We ran r2SCAN on Sr$_5$MgGa$_4$ (P4/mmm) and found that its maximum ρλ over the transport axes is 21.9 ×10⁻¹⁶ Ω m².
We ran r2SCAN+rVV10 on GeIrTe$_4$ (C2/m) and found that its maximum ρλ over the transport axes is 30.2 ×10⁻¹⁶ Ω m².
We ran r2SCAN on La2Zn5Si3 (P4mm) and found that its ε′(633 nm) is 4.5 and its Im(ε) at 633 nm is 25.
We ran r2SCAN on Ba$_4$SrRu$_3$O$_{12}$ (P6$_3$mc) and found that its conduction-band effective mass is 10.00 m_0.
We ran r2SCAN with spin–orbit coupling on electrons in SnS2 (R-3m) and found that its thermoelectric power at 600 K and a carrier density of 1e+18 cm⁻³ is -652 μV K⁻¹, its thermoelectric power at 600 K and a carrier density of 1e+19 cm⁻³ is -454 μV K⁻¹, its thermoelectric power at 600 K and a carrier density of 1e+20 cm⁻³ is -258 μV K⁻¹ and its thermoelectric power at 600 K and a carrier density of 1e+21 cm⁻³ is -88 μV K⁻¹.
We ran r2SCAN+rVV10 on C$_{10}$H$_{20}$MgO$_{12}$ (P$\bar{1}$) and found that its 44 component of the elastic stiffness tensor in Voigt notation is 16.6 GPa, its 55 component of the elastic stiffness tensor in Voigt notation is 28.6 GPa, its 66 component of the elastic stiffness tensor in Voigt notation is 20.9 GPa, its 14 component of the elastic stiffness tensor in Voigt notation is -6.7 GPa, its 15 component of the elastic stiffness tensor in Voigt notation is 15.9 GPa and its 16 component of the elastic stiffness tensor in Voigt notation is -15.0 GPa.
When CsCaYCl$_6$ (P312) is calculated with r2SCAN+rVV10, the conduction-band effective mass parallel to the ab plane is 4.6 m_0 and the m$_e$* along c is 11 m_0.
When Ca$_2$NiCuGa (Imm2) is calculated with r2SCAN, the density of states at the Fermi energy is 0.56 per eV per atom.
We ran r2SCAN on chalcopyrite CuAlS$_2$ (T/K = 600) and found that its upper cut-off frequency enclosing 50% of the integrated spectral thermal conductivity κ(ω) is 33 cm^-1 and its upper cut-off frequency enclosing 90% of the integrated spectral thermal conductivity κ(ω) is 70 cm^-1.
We ran HSE06 with spin–orbit coupling on the Hg$_{0.1875}$Cd$_{0.8125}$S$_{0.875}$Se$_{0.125}$/Hg$_{0.6875}$Zn$_{0.3125}$S$_{0.4375}$Se$_{0.5625}$ interface on InP(001) and found that its conduction band lineup (Hg$_{0.6875}$Zn$_{0.3125}$S$_{0.4375}$Se$_{0.5625}$ measured from Hg$_{0.1875}$Cd$_{0.8125}$S$_{0.875}$Se$_{0.125}$) is -0.457 eV, its valence band lineup (Hg$_{0.1875}$Cd$_{0.8125}$S$_{0.875}$Se$_{0.125}$ measured from Hg$_{0.6875}$Zn$_{0.3125}$S$_{0.4375}$Se$_{0.5625}$) is -0.491 eV, its theoretical energy gap of Hg$_{0.1875}$Cd$_{0.8125}$S$_{0.875}$Se$_{0.125}$ is 1.612 eV and its theoretical energy gap of Hg$_{0.6875}$Zn$_{0.3125}$S$_{0.4375}$Se$_{0.5625}$ is 0.664 eV.
We ran r2SCAN+rVV10 on SiAsSe$_3$ (R$\bar{3}$) and found that its bulk modulus K is 18 GPa.
When Cd$_2$ZnSe$_2$S (100) (Cmc2$_1$) (CdSe termination above ZnS, from the bulk band edges) is calculated with r2SCAN+rVV10, the E$_{vac}$ − E$_{VBM}$ is 6.03 eV.